With AM05, we obtain for TiSiO4 (F-43m) a unit cell volume (24 atoms) of 495.4 Å³.
Calculations on AmHP$_{4}$O$_{12}$ (P$\bar{1}$) with r²SCAN yield a unit cell volume of 468.4 Å³, a number of atoms in the cell of 36 and a volume per atom of 13.01 Å³.
With r2SCAN+rVV10, we obtain for the cesium lutetium gold iodide Cs$_{2}$LuAuI$_{6}$ (Fm$\bar{3}$m) a unit cell volume of 1666 Å³ and a number of atoms in the cell of 40.
With r2SCAN+rVV10, we obtain for Sr$_{4}$Hf$_{3}$Si(BO$_{3}$)$_{8}$ (P$\bar{1}$) a unit cell volume (40 atoms) of 459.6 Å³.
Calculations on Na4Y3InO8 (R-3m) with r²SCAN yield a unit cell volume (hexagonal axes, 48 atoms) of 644.6 Å³.
With r²SCAN, we obtain for SrY$_{3}$Si$_{8}$CN$_{13}$ (P3) a unit cell volume of 304.7 Å³, a number of atoms in the cell of 26 and a volume per atom of 11.72 Å³.
With r²SCAN, we obtain for L12 yttrium trialuminide a unit cell volume of 76.28 Å³ and a number of formula units Z of 1.
Calculations on YCu8Zn3 (P3m1) with r²SCAN yield a unit cell volume (Z = 1) of 164.5 Å³.